First-principles data

r²SCAN run on SrRuRhB₂ (I4̄m2) finished: bulk modulus = 97 GPa